First-principles data

compound  symmetry  functional  energy relative to the Imm2 order [meV/atom]
W2SSe3  P3m1  r²SCAN+D3(BJ)  3.696